{"compound": "CrN2", "space_group": "P-6m2", "method": "MACE-MPA-0+D3(BJ) (machine-learned potential)", "unit cell volume [Å³]": 23.45, "number of atoms in the cell": 3}
{"compound": "fergusonite TbTaO4", "method": "r2SCAN", "unit cell volume (24 atoms) [Å³]": 299.1}
{"compound": "V2Bi", "space_group": "I4/mmm", "method": "r2SCAN", "unit cell volume [Å³]": 223.1, "number of formula units Z": 4, "volume per atom [Å³]": 18.59}
{"compound": "Mg3Y3Cu2Ga", "space_group": "P-62m", "method": "PBEsol", "unit cell volume [Å³]": 191.1, "number of atoms in the cell": 9, "volume per atom [Å³]": 21.23}
{"compound": "NiNbAl2", "space_group": "P4/mmm", "method": "r2SCAN", "unit cell volume (Z = 1) [Å³]": 57.45}
{"compound": "RbKSc2Sb2O", "space_group": "I4mm", "method": "PBEsol", "unit cell volume [Å³]": 368.7, "number of atoms in the cell": 14}
{"compound": "GaTiV2N2", "space_group": "P63/mmc", "method": "r2SCAN", "unit cell volume (12 atoms) [Å³]": 132.8}
{"compound": "CuWS4", "space_group": "P2/c", "method": "PBEsol", "unit cell volume (12 atoms) [Å³]": 200.7}
{"compound": "MgZnCu", "space_group": "Imma", "method": "LDA", "unit cell volume (Z = 4) [Å³]": 168.3, "volume per atom [Å³]": 14.03}
{"compound": "CsSnBrCl2", "space_group": "P4/mmm", "method": "PBEsol", "unit cell volume (5 atoms) [Å³]": 175.5}
{"compound": "RuRhCoAl3", "space_group": "Amm2", "method": "r2SCAN", "unit cell volume [Å³]": 151.5, "number of atoms in the cell": 12}
{"compound": "TlAlPo2", "space_group": "I4/mcm", "method": "PET-MAD-S 1.6 (machine-learned potential)", "unit cell volume (Z = 4) [Å³]": 555.7}
{"compound": "TiMnCo", "space_group": "Imma", "method": "PBEsol", "unit cell volume [Å³]": 143.8, "number of formula units Z": 4}
{"compound": "TaHf2S2Se4", "space_group": "P3m1", "method": "rev-vdW-DF2", "unit cell volume (Z = 1) [Å³]": 205.1, "volume per atom [Å³]": 22.79}
{"compound": "InGa2N3", "space_group": "I-4m2", "method": "GFN1-xTB (tight binding)", "unit cell volume (12 atoms) [Å³]": 170.2}
{"compound": "FeB-type HfSi", "method": "r2SCAN", "unit cell volume [Å³]": 135.4, "number of atoms in the cell": 8, "volume per atom [Å³]": 16.92}
{"compound": "LiVP4O12·6H2O", "space_group": "P-1", "method": "r²SCAN+rVV10", "unit cell volume [Å³]": 375.1, "number of formula units Z": 1}
{"compound": "wurtzite BSb", "method": "LDA", "unit cell volume [Å³]": 68.93, "number of formula units Z": 2}
{"compound": "ZnO", "method": "vdW-DF2", "unit cell volume [Å³]": 52.08, "number of formula units Z": 2}
{"compound": "SrNi2SiP3", "space_group": "P42/mmc", "method": "r2SCAN", "unit cell volume [Å³]": 245.1, "number of formula units Z": 2}
{"compound": "HfMoN", "space_group": "P3m1", "method": "PBEsol", "unit cell volume [Å³]": 40.36, "number of atoms in the cell": 3, "volume per atom [Å³]": 13.45}
{"compound": "SrSbNO2", "space_group": "Ima2", "method": "rev-vdW-DF2", "unit cell volume (20 atoms) [Å³]": 269.2}
{"compound": "chalcopyrite CdSnP2", "method": "MS2", "unit cell volume (Z = 4) [Å³]": 411.0, "volume per atom [Å³]": 25.69}
{"compound": "Fe2HfO4", "space_group": "Fd-3m", "method": "PBE", "unit cell volume (56 atoms) [Å³]": 674.9}
{"compound": "Zr12Ir2TeSe3", "space_group": "P-6", "method": "r2SCAN", "unit cell volume (18 atoms) [Å³]": 368.9}
{"compound": "SiGe3Cl8", "space_group": "Pm", "method": "rVV10", "unit cell volume [Å³]": 343.7, "number of formula units Z": 1}
{"compound": "TaSiTe", "space_group": "P4/nmm", "method": "r²SCAN+D4", "unit cell volume (Z = 2) [Å³]": 127.0}
{"compound": "LiInS2", "space_group": "P3m1", "method": "r2SCAN", "unit cell volume (4 atoms) [Å³]": 81.78}
{"compound": "Ta2C", "space_group": "P-31m", "method": "HSE06", "unit cell volume (9 atoms) [Å³]": 123.4}
{"compound": "NaInO2", "space_group": "R-3m", "method": "r²SCANh", "unit cell volume (hexagonal axes, 12 atoms) [Å³]": 147.1}
{"compound": "AtBr2Cl", "space_group": "Cmc21", "method": "LDA", "remark": "doubtful: it relaxed to a cell whose proportions differ from the given one's by over 8%", "unit cell volume (16 atoms) [Å³]": 494.4}
{"compound": "Bi5GaSi6O21", "space_group": "P1", "method": "B3LYP", "unit cell volume [Å³]": 473.9, "number of formula units Z": 1}